{"formula": "orthorhombic FeGeOSe", "sg": "Pca21", "xc": "r2SCAN+rVV10", "hole effective mass along the a axis [m_e]": 0.54, "hole eff. mass (c direction) [m_e]": 1.3}
{"formula": "trigonal SrBiNbO6", "sg": "P-31c", "xc": "r²SCAN", "effective hole mass parallel to the ab plane [m_e]": 7.4, "hole eff. mass (c direction) [m_e]": 4.5}
{"formula": "CsTlCu2I4", "sg": "I222", "xc": "r2SCAN+rVV10", "hole effective mass along b [m_e]": 4.7, "hole effective mass along the a axis [m_e]": 8.8, "hole eff. mass (c direction) [m_e]": 9.8}
{"formula": "triclinic NaPuSiS4", "sg": "P-1", "xc": "r²SCAN", "hole effective mass along b [m_e]": 12, "valence-band hole effective mass at an angle of 6° to a [m_e]": 46}
{"formula": "monoclinic CsLaP4O12", "sg": "P21", "xc": "r²SCAN", "hole effective mass along b [m_e]": 11, "valence-band hole effective mass at an angle of 4° to a [m_e]": 28}
{"formula": "monoclinic C7H11N3O4", "sg": "P21", "xc": "r2SCAN+rVV10", "hole effective mass along the a axis [m_e]": 4.3, "hole effective mass along b [m_e]": 4.3}
{"formula": "monoclinic Pb4O(BO3)(PO4)", "sg": "P21/c", "xc": "r²SCAN", "valence-band hole effective mass at an angle of 7° to a [m_e]": 2.9, "hole effective mass along b [m_e]": 6.5, "hole effective mass at 7° from the normal to the ab plane [m_e]": 7.0}
{"formula": "monoclinic Li4MnPdO6", "sg": "C2", "xc": "r2SCAN+U", "hole effective mass along b [m_e]": 2.9, "hole effective mass perpendicular to the ab plane [m_e]": 3.3, "hole effective mass along the a axis [m_e]": 4.8}
{"formula": "K5AtO6", "sg": "C2/m", "xc": "r²SCAN", "[10−1] hole mass [m_e]": 8.5, "[101] hole mass [m_e]": 11, "hole effective mass along b [m_e]": 24}
{"formula": "orthorhombic BaAg4S3", "sg": "Cmcm", "xc": "r²SCAN", "hole effective mass along the a axis [m_e]": 0.18, "hole eff. mass (c direction) [m_e]": 1.1, "hole effective mass along b [m_e]": 2.3}
{"formula": "Li4NiPdO6", "sg": "C2", "xc": "r2SCAN+U", "hole effective mass perpendicular to the ab plane [m_e]": 3.1, "hole effective mass along b [m_e]": 3.2, "hole effective mass along the a axis [m_e]": 7.2}
{"formula": "monoclinic Rb2OsO2F4", "sg": "C2/m", "xc": "r²SCAN", "hole effective mass along b [m_e]": 5.5}
{"formula": "monoclinic SrSn(PO4)2", "sg": "C2/c", "xc": "r²SCAN", "hole effective mass at 25° from the normal to the ab plane [m_e]": 1.5, "hole effective mass along b [m_e]": 2.3, "valence-band hole effective mass at an angle of 25° to a [m_e]": 6.8}
{"formula": "orthorhombic ordered Sn0.5Ge0.5O2", "sg": "Cmmm", "xc": "r²SCAN", "hole effective mass along the a axis [m_e]": 1.3, "hole effective mass along b [m_e]": 1.4, "hole eff. mass (c direction) [m_e]": 1.9}
{"formula": "Sr2NBr", "sg": "R-3m", "xc": "r²SCAN", "effective hole mass parallel to the ab plane [m_e]": 9.8, "hole eff. mass (c direction) [m_e]": 45}
{"formula": "AcCd3P3", "sg": "P63/mmc", "xc": "r2SCAN+rVV10", "effective hole mass parallel to the ab plane [m_e]": 0.38, "hole eff. mass (c direction) [m_e]": 1.6}